Q: What does HSE06 give for In_{Cd} in Cu2CdGeSe2S2 in Fmm2, orthorhombic?
A: The E(0/+) - E_VBM is 1.21 eV and the E_CBM - E(0/+) is 0.01 eV.

Task: estimate the r²SCAN with HSE06 band edges result for interstitial H in In7GaO12 in C2/c.
Answer: E(0/+) - E_VBM 2.63 eV and E_CBM - E(0/+) 0.02 eV

Task: estimate the r²SCAN with HSE06 band edges result for Cr_{Ga} in SrGa2Si2O8 in C2/c, monoclinic (Wyck. 8f, x/a = 0.13, y/b = 0.07, z/c = 0.88).
Answer: E(2+/3+) - E_VBM 0.22 eV, E_CBM - E(2+/3+) 5.64 eV, E(+/2+) - E_VBM 1.12 eV, E_CBM - E(+/2+) 4.74 eV, E(0/+) - E_VBM 3.26 eV and E_CBM - E(0/+) 2.60 eV

Q: What does PBE0 give for V_{Y}-F_{O} in cubic Y2O3 in Ia-3, cubic (remark: the host may rearrange around F_O–v_Y(+1))?
A: The E(2−/+) - E_VBM is 1.98 eV.